First-principles data

compound; space group; method; result
ScNbO4; P-4m2; MACE-MPA-0 (machine-learned potential); "unit cell volume 65.29 Å³; number of atoms in the cell 6"
CuHg₂GaTe₄; No. 121; DFT (PBEsol); "unit cell volume (Z = 2) 487.9 Å³; volume per atom 30.49 Å³"
SnPtO₄; No. 109; hybrid DFT (HSE06); "unit cell volume 273.6 Å³; number of formula units Z 4; volume per atom 11.40 Å³"
MoIrCo; No. 11; r2SCAN+rVV10; volume of the unit cell (Z = 2) 78.83 Å³
V₂InC; No. 194; DFT (PBEsol); "cell volume V 103.9 Å³; number of formula units Z 2; volume per atom 12.98 Å³"
B₂₂P₄S₃; No. 12; DFT (r2SCAN); "cell volume 1163 Å³; number of formula units Z 4"
zircon-type GdCrO₄; -; DFT (r2SCAN); "unit cell volume 325.7 Å³; number of formula units Z 4; volume per atom 13.57 Å³"
MgS; No. 160; DFT (PBEsol); "unit cell volume (hexagonal axes) 541.5 Å³; number of formula units Z 12"
NaFe2O4; I-4; r2SCAN+U; "unit cell volume 200.1 Å³; number of atoms in the cell 14"
Pb6Zn4Se4TeS5; Pm; PET-MAD-S 1.6 (machine-learned potential); unit cell volume (20 atoms) 528.3 Å³
NaGeAs; No. 160; vdW-DF; volume of the conventional unit cell (hexagonal axes, Z = 3) 233.1 Å³
CuAu-ordered Ga₂SbAs; No. 115; PET-MAD-S 1.6 (machine-learned potential); "unit cell volume 103.1 Å³; number of formula units Z 1"